LiMgGa2Br5 (space group Cmc2_1); r2SCAN+rVV10; average volume per atom: 26.7 A^3/atom
Te2Se4 (space group C2/m); r2SCAN+rVV10; average volume per atom: 30.5 A^3/atom
C17H12N2O3 (space group Cc); r2SCAN+rVV10; average volume per atom: 9.2 A^3/atom
Ca3MgNp2N6 (space group C2/m); r²SCAN; average volume per atom: 14.2 A^3/atom
Sr4Mg4SnSb3 (space group Pm); PET-OMAD-S (machine-learned potential); average volume per atom: 28.8 A^3/atom
ordered Ba0.5Sr0.5Te (space group P4/mmm), +1% strain applied along the [001] axis; r²SCAN; average volume per atom: 41.4 A^3/atom
MoFeIr2 (space group Pmmm); PBEsol (remark: not the ground state); average volume per atom: 13.7 A^3/atom
Sn2Se3 (space group C2/c); PET-OMat-S (machine-learned potential); average volume per atom: 29.2 A^3/atom
Ta2VCr (space group P4/mmm); MACE-MPA-0 (machine-learned potential); average volume per atom: 15.4 A^3/atom
C18H12FeN5O3 (space group P2_1); r2SCAN+rVV10; average volume per atom: 9.8 A^3/atom
C11H11BrN2O2 (space group P2_1); r2SCAN+rVV10; average volume per atom: 10.2 A^3/atom
CsYVBr6 (space group P312); r2SCAN+U+rVV10; average volume per atom: 38.1 A^3/atom